Computed values

Crystal  Space group  Theory  Difference between the lowest direct and fundamental band gaps (E_dir − Eg) in DD-r2SCANH [eV]
CaAs₂O₆  P3̄1m, trigonal  DD-r2SCANH with spin-orbit coupling  0.29
Na₂CuAlAs₂  P4̄m2, tetragonal  DD-r2SCANH with spin-orbit coupling  0.00
Na2TaNbO6  R3  DD-r2SCANH with spin-orbit coupling  0.00
ThZnPN  P4/nmm, tetragonal  DD-r2SCANH with spin-orbit coupling  0.00
K₂Li₄Te₃  P4/nmm, tetragonal  DD-r2SCANH with spin-orbit coupling  0.00
TlZnCrO₄(OH)  Pnma, orthorhombic  DD-r2SCANH with spin-orbit coupling  0.01
RaCu₂ThSe₄  C2/m, monoclinic  DD-r2SCANH with spin-orbit coupling  0.24
CaZr(BO3)2  R-3  DD-r2SCANH with spin-orbit coupling  0.00
Sr₂As₂O₂Se₃  C2, monoclinic  DD-r2SCANH with spin-orbit coupling  0.68
La₃Ga₅SnO₁₄  P321, trigonal  DD-r2SCANH with spin-orbit coupling  0.09
BaTa₂V₂O₁₁  R3̄m, rhombohedral  DD-r2SCANH with spin-orbit coupling  0.00
TiNF  P2₁/c, monoclinic  DD-r2SCANH  0.46
K₂SrZrF₈  I4/mmm, tetragonal  DD-r2SCANH with spin-orbit coupling  0.00
Li₃PS₄  Pmc2₁, orthorhombic  DD-r2SCANH  0.04
CsBS₂  I4/mcm, tetragonal  DD-r2SCANH with spin-orbit coupling  0.00
Ba2ZrGeO6  Fm-3m  DD-r2SCANH with spin-orbit coupling  0.00